Calculations on InSb2Se (space group P-1) with r²SCAN+rVV10 yield a volume of the conventional unit cell of 262.6 Å³ and a number of atoms in the cell of 8.
Calculations on tetragonal Cs$_2$SCl$_2$Br$_4$ (space group I4/mmm) with GGA-PBEsol yield a unit cell volume (18 atoms) of 570.7 Å³.
Calculations on tetragonal Gd$_2$NHCl$_2$ (space group P$\bar{4}$m2) with GGA-PBE yield a cell volume (6 atoms) of 120.2 Å³ and a volume per atom of 20.03 Å³.
Calculations on orthorhombic Ge$_2$Si (space group Imma) with Tersoff (force field) yield a volume of the unit cell of 260.6 Å³, a number of formula units Z of 4 and a volume per atom of 21.71 Å³.